Formula & Space group & Theory & Net moment [μB/formula unit] \\
\hline
TeBr2 & P1 & rev-vdW-DF2 & 0.00 \\
CaNaSb & F-43m & r2SCAN+rVV10 & 0.00 \\
Sc37Si30S7 & Immm & r2SCAN & 0.00 \\
MoSe4Tl2 & I-42m & r2SCAN & 0.00 \\